First-principles data

Compound, Space group, System, Method, Curie point from molecular-field theory with force-theorem exchange constants [K]
HfMnP, #62, transition: Curie, "PBE force theorem, mean field", 860
Sr2CrRuO6, Cmc21, transition: Curie, "PBE force theorem, mean field", 997
Cl6MnRu, #15, transition: Curie, "PBE force theorem, mean field", 289
Ca2Ni17, R-3m, transition: Curie, "PBE force theorem, mean field", 310